crystal & space group & method & calculated bandgap [eV] \\
\hline
PbZnSbF & P4/nmm & AM05 & 0.0 \\